Calculated properties

Crystal	Symmetry	Method	Result
CsTlZn2Sb2	P-3m1, No. 164	r²SCAN	unit-cell volume 197.6 Å³; number of atoms in the cell 6
PdTeSe	P21/c, No. 14	rVV10	cell volume V 286.9 Å³; number of atoms in the cell 12
Ta	Fm-3m	r²SCAN	volume of the conventional unit cell 74.47 Å³; number of atoms in the cell 4; volume per atom 18.62 Å³
α-Zr	-	PBE	unit cell volume (2 atoms) 46.77 Å³; volume per atom 23.39 Å³
C40 TaGe2	-	vdW-DF-C09	conventional cell volume (9 atoms) 144.9 Å³
MoAl2	I4/mmm, No. 139	SevenNet-0 (machine-learned potential)	unit cell volume (6 atoms) 92.56 Å³
Cd2Mg2SSe3	Cm, No. 8	r²SCAN	unit-cell volume 426.4 Å³; number of atoms in the cell 16; volume per atom 26.65 Å³
RbAg3Se2	C2/m, No. 12	PBEsol	unit-cell volume 573.8 Å³; number of atoms in the cell 24
PtSbP	Pca21, No. 29	r²SCAN	unit cell volume 229.7 Å³; number of formula units Z 4
Co2TeSe	P-6m2, No. 187	r2SCAN+rVV10	unit-cell volume 273.1 Å³; number of formula units Z 4; volume per atom 17.07 Å³
Bi2MnGaO6	C2/c, No. 15	r2SCAN+U+rVV10	volume of the unit cell (40 atoms) 483.6 Å³
Al3P2As	P3m1, No. 156	PBEsol+D3(BJ)	cell volume (6 atoms) 124.8 Å³
FeSbS2Te2	P-6m2, No. 187	PBEsol	unit-cell volume (Z = 1) 128.8 Å³
Ta4Mo	P-1, No. 2	AM05	unit cell volume (5 atoms) 85.51 Å³
PtCd3Zn	Cmme	r²SCAN	unit cell volume (20 atoms) 454.0 Å³; volume per atom 22.70 Å³
Al6As5P	P31m, No. 157	SevenNet-l3i5 (machine-learned potential)	volume of the conventional unit cell 275.8 Å³; number of atoms in the cell 12